Computed values

monoclinic C$_{3}$H$_{11}$AlOSi (#15) | r²SCAN+rVV10 | mean Bader effective charge Q$_{B}$ of Al: 2.43 e | mean Bader effective charge Q$_{B}$ of H: -0.12 e | mean Bader effective charge Q$_{B}$ of Si: 3.04 e | mean Bader effective charge Q$_{B}$ of C: -0.81 e | mean Bader effective charge Q$_{B}$ of O: -1.73 e